We ran HSE06 on Ir on Si's site in amorphous SiO2 (mean over sites) (remark: this method missed its lab check; a learned potential made the glass; HSE06 spreads holes too much in silica) and found that its vertical level above valence band (charge -1 to 0) is 3.25 eV, its vertical level below conduction band (charge -1 to 0) is 4.24 eV, its vertical level above valence band (charge -2 to -1) is 4.71 eV and its vertical level below conduction band (charge -2 to -1) is 2.78 eV.
When cobalt on the yttrium site (Co(Y)) in amorphous Y40O60 (site average) is calculated with HSE06 (remark: this method missed its lab check; a learned potential made the glass), the vertical level above valence band (charge -2 to -1) is 2.63 eV and the vertical level below conduction band (charge -2 to -1) is 2.53 eV.
When lithium on the silicon site (Li(Si)) in amorphous Si42.86N57.14 (site average) is calculated with HSE06 (remark: this method missed its lab check in oxides; a learned potential made the glass), the vertical level above valence band (charge -2 to -3) is 3.67 eV, the vertical level below conduction band (charge -2 to -3) is 0.54 eV, the vertical level above valence band (charge -3 to -2) is 1.66 eV and the vertical level below conduction band (charge -3 to -2) is 2.50 eV.
When electrons trapped by the film itself in amorphous Sc40O60 (site average) is calculated with HSE06 (remark: this method missed its lab check; a learned potential made the glass), the vertical level above valence band (charge -1 to 0) is 3.86 eV, the vertical level below conduction band (charge -1 to 0) is 1.63 eV, the vertical level above valence band (charge -2 to -1) is 4.60 eV and the vertical level below conduction band (charge -2 to -1) is 0.88 eV.